Simulation summary

r2SCAN meta-GGA gives MgIr3B in P-62m, No. 189 a unit cell volume of 200.7 Å³ and a number of atoms in the cell of 15.
r2SCAN meta-GGA gives CrMn4Si2 in P4/nmm, No. 129 a conventional cell volume (Z = 2) of 178.2 Å³.
DFT (PBEsol) gives SrInSnH in P3m1 a cell volume of 94.61 Å³ and a number of atoms in the cell of 4.
r2SCAN meta-GGA predicts that PtAgCu5Al in R3m, No. 160 has a unit cell volume (hexagonal axes) of 313.0 Å³, a number of atoms in the cell of 24 and a volume per atom of 13.04 Å³.
r2SCAN meta-GGA gives K2AuH5 in I4mm a unit cell volume of 275.4 Å³ and a number of atoms in the cell of 16.
SevenNet-l3i5+D3(BJ) (machine-learned potential) gives Ba2Ag4Sn2SeS5Te2 in P1, No. 1 a volume of the unit cell of 422.4 Å³, a number of formula units Z of 1 and a volume per atom of 26.40 Å³.
r2SCANh predicts that Rb5Sc5In8O21 in P1, No. 1 has a cell volume V (39 atoms) of 596.3 Å³.
r2SCAN meta-GGA predicts that NbON in C2/m, No. 12 has a unit cell volume (Z = 8) of 324.7 Å³.
r2SCAN meta-GGA predicts that Lu6Ge4O17 in P2/c, No. 13 has a volume of the conventional unit cell of 732.2 Å³ and a number of formula units Z of 2.
r2SCAN meta-GGA gives CuAuSn6 in R-3, No. 148 a cell volume V (hexagonal axes) of 586.8 Å³, a number of atoms in the cell of 24 and a volume per atom of 24.45 Å³.
r2SCAN+rVV10 predicts that Tl3LaTb2Se6 in C2/m, No. 12 has a cell volume V of 711.6 Å³, a number of atoms in the cell of 24 and a volume per atom of 29.65 Å³.
MACE-MPA-0 (machine-learned potential) predicts that MnNi3Pd in I4mm, No. 107 has a volume of the unit cell of 123.8 Å³ and a number of atoms in the cell of 10.